Ba4Fe6O12Te in I-43m by r2SCAN+U+rVV10 -> volume of the unit cell (Z = 2) 976.6 Å³
tetragonal ordered Cd₀.₈Hg₀.₂Te in I-4m2, no. 119 by DFT-r2SCAN -> volume of the unit cell 706.1 Å³, number of atoms in the cell 20
tetragonal CrPPt₅ in P4/mmm, no. 123 by DFT-r2SCAN -> volume of the unit cell 105.6 Å³, number of atoms in the cell 7, volume per atom 15.08 Å³
trigonal C₂Si₂SnTi in P3m1, no. 156 by rVV10 -> volume of the unit cell (Z = 1) 88.12 Å³, volume per atom 14.69 Å³